AgAlSnS4 (silver aluminum tin sulfide) in No. 82 by r²SCAN -> lowest zone-centre optic mode frequency (negative when imaginary) 57.57 1/cm, one-third of the trace of the high-frequency dielectric tensor 5.627, zero-frequency electronic refractive index (directional average) 2.372, Δn (ne − no) -0.039
Ca3BN3 in P4/mmm, Be on B's site by r2SCAN with HSE06 band edges -> (-/0) acceptor level above the valence band 0.05 eV, (-/0) acceptor level below the conduction band 1.28 eV
CuAlS2 (101) [I-42d] on a MgF2 (110) [P4_2/mnm] substrate by r2SCAN+rVV10 -> ideal work of separation 0.702 J m-2, minimum distance across the interface d_min 1.72 Å, dipole potential step across the interface 0.795 eV
B1 NaBr, -2% uniaxial deformation along [110] by r²SCAN -> harmonic mean of the directional hole effective masses 1.067 m_e, energy relative to the unstrained structure 1.010 meV atom⁻¹, uniaxial stress (tension positive) -0.683 GPa
K2Mn3(HPO3)4 in No. 166 by HSE06 -> computed min. direct gap 5.85 eV
Mg2GaSbN4 in No. 31 by BEEF-vdW -> CBM effective mass 0.17 m_e
KAuNpTe3 (potassium gold neptunium telluride) in No. 63 by r2SCAN+rVV10 -> cohesive energy 3.84 eV/atom, crystallographic density Dx 7.44 g/cm³, formation energy per atom including spin-orbit coupling -0.963 eV/atom
Cs2Sn2Cl5I in No. 38, under biaxial strain of +2% in the (001) plane by PBEsol -> lowest zone-centre optic mode frequency (negative when imaginary) -71.03 1/cm
LiUO2(BO3) in No. 14, at 300 kelvin by r²SCAN -> phononic part of the thermal conductivity for heat flow along the crystallographic a axis 2.1 W m⁻¹ K⁻¹, lattice thermal conductivity κl in the b direction 3.0 W m⁻¹ K⁻¹, lattice thermal conductivity along the c axis 4.6 W m⁻¹ K⁻¹
Hf4Nb4MgIn intermetallic in No. 65 by HSE06 -> cell volume per atom 20.4 Å3/atom
U2Ti intermetallic in No. 191, (20-21) surface by r²SCAN -> work function 3.37 eV
Pt2NiAl4 in R-3m, (10-10) surface, 4.8 Å film by HSE06 -> DOS near EF (about ±0.2 eV) 0.315 states/eV per atom
Rb2RuBr6 (rubidium ruthenium bromide) in No. 225 by SevenNet-l3i5 (machine-learned potential) -> lowest zone-centre optic mode frequency (negative when imaginary) 21.31 1/cm
CrB-type LaGa by r²SCAN -> avg. Bader charge (La) 1.25 e, avg. Bader charge (Ga) -1.25 e
Nb2Ni9Au intermetallic in No. 123 by r²SCAN -> position of the reflectivity dip 560 nm, minimum reflectance of the dip 62 %
Cu2CdSnSe3Te in No. 8, under biaxial strain of -1% in the (010) plane by BEEF-vdW -> computed electronic band gap 0.00 eV
zinc-blende GaN by HSE06 with spin-orbit coupling where it matters, over all directions -> CBM effective mass 0.20 m_e [measured: electron mass 0.15 m_e (zincblende)]
B1 RbH, Na dopant on a Rb site, in equilibrium with the competing phases the host would decompose into by r2SCAN+rVV10 with HSE06 band edges (remark: further charges may be stable) -> defect formation energy at mid-gap 0.41 eV
BaFe2Nb2(PO4)6 in No. 146 by r2SCAN+U -> elastic constant C15 -2.8 GPa
V2O5 (vanadium oxide) in No. 63 by r2SCAN+rVV10 -> CBM effective mass 3.60 m_e
LiPdF6 (lithium palladium fluoride) in No. 148 by HSE06 -> computed electronic band gap 0.90 eV
Pb2ZrO4 (lead zirconium oxide) in No. 135, spin-unpolarized by r2SCAN+rVV10 -> cell volume per atom 17.9 Å3/atom
Y2AgAuTe in P-6m2, at 6 GPa by WC -> DOS near EF (about ±0.2 eV) 1.007 states/eV per atom
BaSiN2 in No. 64, Ba interstitial by HSE06 (remark: further charges may be stable) -> (+/2+) double donor level above the valence band 2.50 eV, (+/2+) double donor level below the conduction band 1.62 eV, (0/+) donor level above the valence band 3.01 eV, (0/+) donor level below the conduction band 1.11 eV